DFT results

Sc3InAlN5 (space group C2/c) by PET-OMat-S (machine-learned potential) -> cell volume 449.1 Å³, number of formula units Z 4
Pt2CuAl (space group P4/mmm, No. 123) by r²SCAN -> unit cell volume 54.92 Å³, number of atoms in the cell 4
Pt2NiAg (space group R-3m, No. 166) by GGA-PBEsol -> cell volume V (hexagonal axes) 172.1 Å³, number of formula units Z 3, volume per atom 14.35 Å³
NbFeSb (space group F-43m, No. 216) by r²SCAN -> unit cell volume 208.0 Å³, number of formula units Z 4
MgCdTi2N4 (space group Pc, No. 7) by PET-OMat-S+D3(BJ) (machine-learned potential) -> unit cell volume 209.3 Å³, number of formula units Z 2
Rb3Zn2F7 (space group R3m, No. 160) by r²SCAN -> cell volume (hexagonal axes) 737.3 Å³, number of formula units Z 3
gamma-CuTi-type TiAg by MACE-MPA-0 (machine-learned potential) -> unit-cell volume 70.38 Å³, number of formula units Z 2
Cs2Sb2STe2Se (space group P1, No. 1) by PET-MAD-S 1.6 (machine-learned potential) -> unit cell volume 344.2 Å³, number of atoms in the cell 8
PrPd2As2 (space group I4/mmm, No. 139) by r²SCAN -> unit cell volume 192.7 Å³, number of formula units Z 2
LiRbHgTe (space group F-43m) by HSE -> unit cell volume (16 atoms) 522.6 Å³
C2HgN2 (space group I-42d, No. 122) by PET-OMAD-S+D3(BJ) (machine-learned potential) (remark: doubtful: it relaxed to a cell whose proportions differ from the given one's by over 8%) -> volume of the unit cell 811.4 Å³, number of formula units Z 8, volume per atom 20.29 Å³
Ga2AlN3 (space group P3m1, No. 156) by TPSS -> cell volume (6 atoms) 67.55 Å³, volume per atom 11.26 Å³